crystal, symmetry, method, result
AgSc15O16(SeO3)8, P1, HSE06, calculated SOC-corrected band gap 2.13 eV
V5Ru4Ir, P4/mmm, r2SCAN, m(Ir) -0.10 μB